Calculated properties

1. C16H12BrN3S (P-1): r2SCAN+rVV10 size of the Br NMR quadrupolar coupling C<sub>Q</sub> 552 MHz, frequency of the uppermost Br NQR line 277 MHz
2. MgCrP<sub>2</sub>O<sub>7</sub> (P-1, #2): r2SCAN+U magnetization 0.38 T
3. ScPt<sub>5</sub>As (P4/mmm, #123): DFT (r2SCAN) average volume per atom 16 Å^3/atom
4. Nb2MoNi (P4/mmm), (110) surface, 6.8 Å film: r2SCAN+rVV10 γ<sub>surf</sub> 2.7 J m⁻²
5. Fr<sub>2</sub>SiS<sub>4</sub> (C2/m, #12): r2SCAN+rVV10 zz component of the Si electric-field-gradient tensor in its principal axis system -4.23 ×10²¹ V/m², quadrupole asymmetry parameter for silicon 0.33
6. kyanite (Al<sub>2</sub>SiO<sub>5</sub>): DFT (r2SCAN) Al rms displacement from equilibrium along a, ⟨u_a²⟩^(1/2), at 298 K 0.056 Å, u<sub>rms</sub>(Al) along b at 298 K 0.058 Å, 298 K rms displacement ⟨u_c²⟩^(1/2) of aluminum atoms 0.056 Å, Si rms displacement from equilibrium along a, ⟨u_a²⟩^(1/2), at 298 K 0.050 Å, u<sub>rms</sub>(Si) along b at 298 K 0.051 Å, 298 K rms displacement ⟨u_c²⟩^(1/2) of silicon atoms 0.048 Å
7. BaInAlTe<sub>4</sub> (P4/nbm, #125): r2SCAN+rVV10 energy above hull (E<sub>hull</sub>) 3 meV per atom, cohesive energy (E<sub>coh</sub>) 3.67 eV/atom, mass density 5.05 g/cm^3, SOC-corrected formation energy -0.999 eV/atom
8. InCl<sub>2</sub>F (Immm, #71): r2SCAN+rVV10 energy above hull (E<sub>hull</sub>) 4 meV per atom, cohesive energy (E<sub>coh</sub>) 3.46 eV/atom, mass density 3.84 g/cm^3
9. La<sub>2</sub>Ni<sub>5</sub>Cu<sub>5</sub> (Pmmm, #47): DFT (r2SCAN) worst-axis resistivity scaling figure of merit ρ<sub>0</sub> × λ 20.1 ×10⁻¹⁶ Ω m²
10. YInI (P-3m1, #164): DFT (LDA) (remark: doubtful: it includes the strain energy of another functional's geometry) E<sub>f</sub> -1.1 eV/atom
11. NbS<sub>2</sub> (niobium(IV) sulfide) (R-3m, #166): BEEF-vdW electronic density of states near the Fermi level (within about 0.2 eV) 0.646 states/eV per atom, Fermi velocity averaged over the Fermi surface 4.053 10⁵ m/s
12. RaCo<sub>2</sub>(PO<sub>4</sub>)<sub>2</sub> (R-3, #148): r2SCAN+U energy above hull (E<sub>hull</sub>) 0.0 meV per atom, mass density 5.39 g/cm^3, SOC-corrected formation energy -2.449 eV/atom
13. Pd6Zn2B (Fm-3m), (111) surface, 9.1 Å film: r2SCAN+D3(BJ)-ATM (remark: doubtful) electronic density of states near the Fermi level (within about 0.2 eV) 0.233 states/eV per atom
14. BaIn<sub>2</sub>P<sub>2</sub> (P6<sub>3</sub>/mmc, #194), temperature: 600 K: r2SCAN+rVV10 median free path of the heat carriers 27 nm, thermal-conductivity-weighted median phonon group velocity 2.2 km/s, median relaxation time of heat-carrying phonons 14 ps
15. WS3 (P21/c): HSE12s calculated minimum direct energy gap 1.429 eV
16. C<sub>6</sub>H<sub>6</sub>BrN<sub>5</sub> (P2<sub>1</sub>, #4): r2SCAN+rVV10 stiffness coefficient c<sub>11</sub> 20.6 GPa, stiffness coefficient c<sub>12</sub> 15.7 GPa, stiffness coefficient c<sub>13</sub> 17.7 GPa, stiffness coefficient c<sub>22</sub> 30.9 GPa, stiffness coefficient c<sub>23</sub> 10.5 GPa, stiffness coefficient c<sub>33</sub> 22.5 GPa